With DFT (r2SCAN), we obtain for Ti2PtIn [P4/mmm] a total magnetic moment per atom of 0.00 Bohr magnetons per atom.